Simulation summary

| Formula | Space group | Functional | Remark | Result |
|---|---|---|---|---|
| Bi₂GeTe₄ | R3̄m, rhombohedral | HSE06+D3 | - | magnetic moment 0.00 μB per formula unit |
| CdF₂·2H₂O | C222₁, orthorhombic | r2SCAN+rVV10 | - | total magnetic moment 0.00 μB/formula unit |
| La₂(CN₂)₃ | C2/c, monoclinic | r²SCAN | - | magnetic moment 0.00 μB per formula unit |
| AlB2-type manganese diboride | P6/mmm, hexagonal | OFR2 | - | magnetic moment per formula unit 0.00 μB |
| MnCoGe | Pnma, orthorhombic | GGA-PBE | - | total magnetic moment per formula unit 3.74 μB |
| Ho₄Ga₂AlSi₂ | Amm2, orthorhombic | r²SCAN | 4f moments left out; the magnetic order is undecided | total magnetic moment per formula unit 0.33 μB |
| HfTaVTe6 | P3m1 | PBE+D3(BJ) | another spin order may be lower | total spin moment 1.27 μB/formula unit |
| Fe₂Co₃Pt₇Ni₂ | P4mm, tetragonal | PW91 | another spin order may be lower | total magnetic moment 14.88 μB per formula unit |
| Zn₃AlAs₃ | C222₁, orthorhombic | r2SCAN+rVV10 | - | net magnetic moment 0.00 μB/formula unit |
| cubic cesium titanium iodide | - | GGA-PBE | - | net moment 0.00 μB/formula unit |
| Pb2BrF3 | P-3m1 | optB86b-vdW | - | magnetic moment 0.00 μB/formula unit |
| SmTlPb2 | P4/mmm | GGA-PBEsol | 4f moments left out | magnetic moment 0.00 μB/formula unit |
| MnCo₅ | P4/mmm, tetragonal | PBEsol+SOC | doubtful | magnetic moment 6.08 μB/formula unit |
| Cs2LiMnCl6 | Fm-3m | WC | another spin order may be lower | magnetic moment 4.0 μB per formula unit |
| Fe₂CoNi₈ | C2/m, monoclinic | BEEF-vdW | - | total spin moment 11.71 μB per formula unit |
| CuNi2Co3S8 | R3m | r²SCAN | - | total magnetic moment 0.00 μB per formula unit |